Calculated properties

Mg5Au2In4 in Pbam by r²SCAN → mean atomic volume 21.1 A^3/atom
Pd3Au3In in R-3m, No. 166 by r²SCAN → mean atoms-in-molecules (AIM) basin volume for Pd 16.2 Å3, mean atoms-in-molecules (AIM) basin volume for Au 20.6 Å3, mean atoms-in-molecules (AIM) basin volume for In 16.9 Å3
In3AlSb4 in P-43m, Al on In's site, in the growth that favours it most by r2SCAN+rVV10 with HSE06 band edges → formation energy with the Fermi level at midgap 0.06 eV
TmMoO4 in C2/c, No. 15 by r²SCAN → shear modulus 78 GPa, modulus of elasticity 205 GPa
Sc7Si2Te2 in Imm2, No. 44 by r²SCAN → net spin moment 0.00 Bohr magnetons per atom
Cu2MgSiSe4 in I-42m, No. 121 by r²SCAN → maximum thickness-shear-mode (TSM) coupling coefficient k² 0.6 %, largest effective transverse piezoelectric coefficient of a clamped film 0.16 C/m², maximum thin-film energy harvesting figure of merit 0.3 GPa
CuCr4GeS8 in F-43m, No. 216 by r²SCAN → mean atoms-in-molecules (AIM) basin volume for Cu 14.2 Å3, mean atoms-in-molecules (AIM) basin volume for Cr 9.6 Å3, mean atoms-in-molecules (AIM) basin volume for Ge 16.5 Å3, mean atoms-in-molecules (AIM) basin volume for S 22.6 Å3
DyZnIn in P63/mmc, No. 194 by r²SCAN → elastic stiffness C11 157 GPa, elastic stiffness C12 46.2 GPa, elastic stiffness C13 44.3 GPa, elastic stiffness C33 91.5 GPa, elastic stiffness C44 58.6 GPa